Simulation summary

HfTeS4 (P2/m) was studied in r2SCAN+rVV10, where its elastic modulus c11 equals 138 GPa, its elastic modulus c12 equals 28.0 GPa, its elastic modulus c13 equals 11.0 GPa, its elastic modulus c22 equals 131 GPa, its elastic modulus c23 equals 10.2 GPa and its elastic modulus c33 equals 30.6 GPa.
Sr4Pd3Cu (Pmm2) was studied in DFT-r2SCAN, where its elastic modulus c44 equals 25.2 GPa, its elastic modulus c55 equals 21.3 GPa and its elastic modulus c66 equals 23.9 GPa.
Within r2SCAN+U, SrLaMnNbO6 (Pc) is found to have an elastic modulus c46 of -0.2 GPa.
CaCuAg (P2_1/c) was studied in DFT-r2SCAN, where its elastic modulus c44 equals 25.3 GPa, its elastic modulus c55 equals 26.3 GPa, its elastic modulus c66 equals 14.5 GPa, its elastic modulus c15 equals -6.2 GPa, its elastic modulus c25 equals 3.8 GPa and its elastic modulus c35 equals 2.3 GPa.
Er5NiPb3 (P6_3/mcm) was studied in DFT-r2SCAN, where its elastic modulus c11 equals 133 GPa, its elastic modulus c12 equals 50.0 GPa, its elastic modulus c13 equals 38.5 GPa, its elastic modulus c33 equals 90.6 GPa and its elastic modulus c44 equals 36.6 GPa.
Al2TeS4 (I4/m) was studied in DFT-r2SCAN, where its elastic modulus c16 equals 1.0 GPa.
Within DFT-r2SCAN, CsSc(HPO4)2 (P2_1/c) is found to have an elastic modulus c46 of -1.2 GPa.
Within DFT-r2SCAN, Ag2CrF8 (P-1) is found to have an elastic modulus c45 of -0.1 GPa, an elastic modulus c46 of -1.1 GPa and an elastic modulus c56 of 0.0 GPa.
Au3Sb2F18 (P2_1/c) was studied in r2SCAN+rVV10, where its elastic modulus c11 equals 48.2 GPa, its elastic modulus c12 equals 23.0 GPa, its elastic modulus c13 equals 12.9 GPa, its elastic modulus c22 equals 40.3 GPa, its elastic modulus c23 equals 20.0 GPa and its elastic modulus c33 equals 69.0 GPa.
Within DFT-r2SCAN, LaAg (Cmcm) is found to have an elastic modulus c11 of 55.6 GPa, an elastic modulus c12 of 47.5 GPa, an elastic modulus c13 of 36.6 GPa, an elastic modulus c22 of 69.2 GPa, an elastic modulus c23 of 48.7 GPa and an elastic modulus c33 of 71.1 GPa.
Within DFT-r2SCAN, Pt6Zn2B (Fm-3m) is found to have an elastic modulus c11 of 296 GPa, an elastic modulus c12 of 187 GPa and an elastic modulus c44 of 55.2 GPa.
Within DFT-r2SCAN, Ba2Pd7ZnP3 (I-4m2) is found to have an elastic modulus c11 of 148 GPa, an elastic modulus c12 of 51.0 GPa, an elastic modulus c13 of 94.2 GPa, an elastic modulus c33 of 133 GPa, an elastic modulus c44 of 48.3 GPa and an elastic modulus c66 of 22.9 GPa.
Within DFT-r2SCAN, CuAu2Zn3 (Cmmm) is found to have an elastic modulus c11 of 180 GPa, an elastic modulus c12 of 94.6 GPa, an elastic modulus c13 of 133 GPa, an elastic modulus c22 of 176 GPa, an elastic modulus c23 of 125 GPa and an elastic modulus c33 of 143 GPa.
Ta2NiB2 (Immm) was studied in DFT-r2SCAN, where its elastic modulus c44 equals 228 GPa, its elastic modulus c55 equals 237 GPa and its elastic modulus c66 equals 198 GPa.
Sr2Pd4As3 (I-4m2) was studied in DFT-r2SCAN, where its elastic modulus c11 equals 133 GPa, its elastic modulus c12 equals 68.8 GPa, its elastic modulus c13 equals 69.2 GPa, its elastic modulus c33 equals 152 GPa, its elastic modulus c44 equals 31.8 GPa and its elastic modulus c66 equals 29.6 GPa.
ScGa7N8 (Cm) was studied in DFT-r2SCAN, where its elastic modulus c46 equals 2.1 GPa.